Calculations on SnNi2Lu6 (Immm, No. 71) with DFT (r2SCAN) yield a calculated density of 10.17 g/cm³, a cohesive energy of 4.71 eV atom⁻¹ and a density of states at the Fermi level of 0.64 per eV per atom.

Calculations on Zn2Ag4Lu (I4/mmm, No. 139) with DFT (r2SCAN) yield a lowest optic-mode frequency ω_opt,min of 60 1/cm, a frequency of the highest optical mode at q = 0 neglecting LO–TO splitting of 207 1/cm and a ν(Lu) with the other atoms fixed of 79 1/cm.

With DFT (r2SCAN), we obtain for InMg2BiO6 (R3, No. 146) an electron effective mass of 0.36 m_e.

Calculations on AuLi2 (Fm-3m, No. 225) with DFT (r2SCAN) yield a lowest of the three principal plasma energies of 5.27 eV, an α_sol (flat surface) of 31 %, a localized surface plasmon resonance quality factor −ε_1/ε_2 at 633 nm of 2.07, a reflectance (633 nm) of 77 % and a T_vis (daylight, 10 nm thick film) of 68 %.

Calculations on AlCuNi (P3m1, No. 156) with DFT (PBEsol) yield a unit-cell parameter a of 2.646 Å, a length of lattice vector c of 5.953 Å, a calculated density of 6.865 g/cm³ and an average distance from each atom to its closest neighbor of 2.457 Å.

With GFN1-xTB (tight binding), we obtain for GaAl2P2As (I-4m2, No. 119) a lowest zone-centre optic mode frequency (negative when imaginary) of 78.27 1/cm.

Calculations on NbRbO3 (P4mm, No. 99) with hybrid DFT (HSE06) yield a calculated minimum vertical gap between the valence and conduction bands of 4.07 eV.

With DFT (r2SCAN), we obtain for NbKO3 (Ima2, No. 46) a calculated density of 3.84 g/cm³ and a cohesive energy of 5.86 eV atom⁻¹. Experimentally, NbKO3 (orthorhombic, Amm2) has a density of 4.617 g/cm³.

With hybrid DFT (HSE06), we obtain for GaZn4LiO6 (C222, No. 21) a calculated minimum vertical gap between the valence and conduction bands of 3.12 eV.

With r2SCAN+rVV10, we obtain for GeSe (Cmc21, No. 36) a calculated band gap of 0.80 eV. Experiment gives GeSe (orthorhombic distorted rocksalt, Pnma) a band gap of 1.1 eV.

With DFT (LDA), we obtain for anti-CdCl2-type Cs2O an electron effective mass of 0.33 m_e.

Calculations on AlMn5Ge2 (Cmcm, No. 63) with DFT (r2SCAN) yield a magnetic moment of 1.94 μB/atom.

With r2SCAN+U+rVV10, we obtain for MnSr2SbO6 (I4/m, No. 87) a calculated density of 6.01 g/cm³ and a ΔE vs. competing phases of -31 meV per atom.

Calculations on RuHfN (P3m1, No. 156) with DFT (PBEsol) yield a lowest zone-centre optic mode frequency (negative when imaginary) of 137.2 1/cm.

Calculations on Ni2Co15Ca2 (R-3m, No. 166) with DFT (PBE) yield a formation energy of 0.03 eV atom⁻¹.

With VASP (PBEsol with hybrid band edges), we obtain for ZnTe with 10^17.75 phosphorus dopant atoms per cubic centimetre, synthesized at 1000 °C with the anion share set to 0.2 (remark: in holes, at the solubility limit) a log10 of the doping limit per cubic centimeter of 19.37.

Calculations on CuInO2 (R-3m, No. 166) (on the lattice of ScCuO2) with DFT (PBEsol) yield a calculated band gap of 0.74 eV.

With HSEsol, we obtain for SnRbSb (Imm2, No. 44) a calculated band gap of 0.55 eV.

Calculations on YAuTe2 (P-421m) with r2SCAN+rVV10 yield a formation energy of -1.01 eV atom⁻¹.

With r2SCAN+U+rVV10, we obtain for WSF4 (I4mm) a calculated density of 4.54 g/cm³ and a ΔE vs. competing phases of 98 meV per atom.

Calculations on In2LiSbO6 (Pmn21, No. 31) with DFT (r2SCAN) yield a largest principal effective mass of holes of 6.24 m_e, a splitting between the top two valence bands at the VBM of 0.09 eV, a minimum interband spacing to the next-higher band over near-edge electron states of 2.69 eV, a minimum energy spacing between the highest and second-highest valence bands near the band edge of 0.00 eV, an absolute CBM offset between spin channels of 0.00 eV and a magnitude of the exchange splitting of the valence band edge of 0.00 eV.

Calculations on V2BiYO8 (I-4, No. 82) with r2SCAN, of the electrons alone, at long wavelengths yield a RI of 2.355 and a linear birefringence of 0.153.

Calculations on ReWC (P3m1, No. 156) with DFT (r2SCAN) yield a magnetic moment of 0.00 μB/atom.

With rSCAN, we obtain for 2H-ZnS (+1.5% biaxial strain in the (0001) plane) a calculated band gap of 2.73 eV. In the lab, unstrained ZnS (2H, P63mc) shows a band gap of 3.91 eV (2 K, gap at Gamma).

Calculations on Nd4Cu3MoO12 (Pmn21) with DFT (r2SCAN) (remark: 4f moments left out) yield a magnetic moment of 0.05 μB/atom.

Calculations on Sn2SiGeO8 (P1, No. 1) (+1.6% biaxial strain in the (010) plane) with DFT (PBEsol) yield a calculated band gap of 2.56 eV.

Calculations on Be2ZnS3 (Pmn21, No. 31) (carriers: holes) with a model fitted to full electron-phonon transport (PBEsol, on bands fitted to HSE06's) yield a maximum p-type power factor (direction-averaged, from a model fitted to full matrix elements) of 8.8 μW/(cm K²).

Calculations on L12 Al3Y with DFT (r2SCAN) yield a polycrystalline Poisson's ratio ν (Hill average) of 0.170, a longitudinal wave velocity of the polycrystalline aggregate of 6.848 km/s, a transverse sound velocity v_t of the polycrystalline aggregate of 4.319 km/s and a Debye temperature from elastic constants of 529.2 K.

With PBEsol+DMFT at 600 K, paramagnetic, we obtain for V2CrAlO6 (R3, No. 146) (double counting: following, kelvin: 600) a paramagnetic DFT+DMFT gap of 0.8 eV, a maximum persistent local magnetic moment along one axis in the paramagnetic state (DMFT) of 2.9 μ_B and a highest DMFT-calculated instantaneous local moment along the quantization axis of 3.05 μ_B.

Calculations on fcc Ca (Fm-3m) with DFT (r2SCAN) yield a DOS near E_F (about ±0.4 eV) of 1.038 states/eV per atom.

Calculations on Y2O2CN2 (P63/mmc, No. 194) with DFT (r2SCAN) yield an electron effective mass of 0.83 m_e.

With hybrid DFT (HSE06), we obtain for MoOCl4 (I4, No. 79) a calculated minimum vertical gap between the valence and conduction bands of 2.32 eV.